First-principles data

According to MS-PBEl, hexagonal WAlB$_{4}$ (space group P6/mmm) has a formation energy per atom of -0.06 eV per atom.
At the r²SCAN+rVV10 level, KTl5Cl6 (space group C2/m) shows a calculated smallest direct gap of 2.98 eV and a calculated fundamental gap including spin–orbit effects of 2.74 eV.
According to HSE06, V2Nb2MoWP6 (space group R3) has a calculated band gap of 0.00 eV.
According to r²SCAN+rVV10, Imma BaPbO3(121) on P-4m2 InGaSb2(112) [zincblende (110)] has a separation work of 1.93 J m-2 and a minimum interfacial distance of 1.83 Å.
At the optB88-vdW level, monoclinic Cs$_{2}$GeS$_{3}$ (space group C2/m) shows a calculated band gap of 2.21 eV.
According to SG4, lead substituting for aluminum in rhombohedral Ba$_{2}$Mg$_{3}$Al (space group R-3m) (site fraction 1/4) has a density of electronic states g(E) within roughly 0.4 eV on either side of the Fermi level of 0.782 states/eV per atom.
At the r²SCAN+rVV10 level, rhombohedral CoGa$_{4}$ (space group R-3m) shows a bulk modulus of 83 GPa.
At the r2SCAN level, FeCo5Zn2B2 (space group P4/mbm) shows a per-atom electron population of the occupied B(2p) states of 2.9 and an occupied B 2p band center relative to the Fermi level of -4.69 eV.